First-principles data

We ran r²SCAN+rVV10 on CuInS2 (No. 33) and found that its unit-cell volume (16 atoms) is 334.9 Å³.
When L21 Co2TiAl is calculated with rVV10, the unit-cell volume (16 atoms) is 200.2 Å³ and the volume per atom is 12.51 Å³.
When Ge2Sb2Se5 (P-3m1) is calculated with rev-vdW-DF2, the unit-cell volume is 225.8 Å³ and the number of atoms in the cell is 9.
We ran r²SCAN+SOC on Mg2Pb4Se5Te (P3m1) and found that its unit-cell volume is 421.3 Å³ and its number of atoms in the cell is 12.
When Ta5NbRh2 (P-4m2) is calculated with PET-OMAD-S (machine-learned potential), the unit-cell volume is 133.7 Å³, the number of formula units Z is 1 and the volume per atom is 16.71 Å³.
We ran PET-OMAD-S (machine-learned potential) on In6AlSb7 (No. 160) and found that its unit-cell volume (hexagonal axes, 42 atoms) is 1419 Å³ and its volume per atom is 33.79 Å³.
We ran PBEsol on Pb3TiZr2O9 (Cmmm) and found that its unit-cell volume (30 atoms) is 407.5 Å³.
We ran PBE on LiF (Fm-3m) and found that its unit-cell volume is 66.58 Å³ and its number of atoms in the cell is 8.
We ran MACE-MPA-0 (machine-learned potential) on CaCdFe5Zn5 (No. 156) and found that its unit-cell volume is 189.2 Å³ and its number of formula units Z is 1.
We ran MACE-MPA-0 (machine-learned potential) on Föppl-structure LiO and found that its unit-cell volume is 69.46 Å³ and its number of atoms in the cell is 8.
When AlGa3P2N2 (I4/mmm) is calculated with PET-OMAD-S (machine-learned potential), the unit-cell volume (16 atoms) is 208.3 Å³ and the volume per atom is 13.02 Å³.
We ran rev-vdW-DF2 on WSeTe (No. 156) and found that its unit-cell volume (3 atoms) is 68.97 Å³.